DFT results

compound & method & remark & static dielectric constant \\
\hline
non-crystalline ITZO (Sn:Zn:In = 67:17:16) & r2SCAN & a learned potential made the glass & 14.308 \\
non-crystalline Si-Zn-O (cation ratio Si:Zn = 90:10) & r2SCAN & a learned potential made the glass & 4.315 \\
non-crystalline boron magnesium silicon oxide (B$_{0.7}$Mg$_{0.22}$Si$_{0.08}$O$_{1.43}$) & r2SCAN & a learned potential made the glass & 4.98 \\
non-crystalline Ta-Ba-O (cation ratio Ta:Ba = 76:24) & r2SCAN & a learned potential made the glass & 18.861 \\